compound; symmetry; method; maximum n-type thermoelectric figure of merit at 300 K using the computed κ_L
rhombohedral LaCo4Sn3Sb9; R3; derived from AMSET without the carriers' screening of phonons (r²SCAN's bands fitted to HSE06's, with spin-orbit coupling), and from the phonons' Boltzmann equation (r²SCAN+rVV10); 0.41